* BiSbSe₄ (P-1): HSE06+D3 unit-cell volume 348.3 Å³, number of formula units Z 2, volume per atom 29.03 Å³
* In2NP (Pmm2): r²SCAN cell volume (12 atoms) 240.9 Å³, volume per atom 20.08 Å³
* AuIr (P-6m2): GGA-PBEsol unit-cell volume (2 atoms) 31.06 Å³, volume per atom 15.53 Å³
* BaPtZn₃ (Pm-3m): SG4 conventional cell volume (5 atoms) 115.0 Å³
* BaAg2Si2 (I4/mmm): GGA-PBE volume of the unit cell 219.8 Å³, number of atoms in the cell 10
* Lu₄N₁₆Na₂OSi₉ (Cm): r²SCAN unit-cell volume (Z = 2) 753.9 Å³
* PaUTc2 (Fm-3m): GGA-PBE unit cell volume (16 atoms) 315.7 Å³
* CGe (P6₃/mmc): rev-vdW-DF2 unit cell volume 64.96 Å³, number of formula units Z 2, volume per atom 16.24 Å³
* AsBaO₆Os (P312): r²SCAN+rVV10 (remark: not the ground state) unit cell volume 128.9 Å³, number of formula units Z 1
* Be₃HgSe₄ (P-43m): r²SCAN conventional cell volume (8 atoms) 159.9 Å³, volume per atom 19.99 Å³
* AlCuSSe (R3m): DFT-LDA volume of the conventional unit cell (hexagonal axes) 230.3 Å³, number of formula units Z 3
* W2Ru2CoPdSi6 (Fmm2): r²SCAN unit cell volume (Z = 4) 733.2 Å³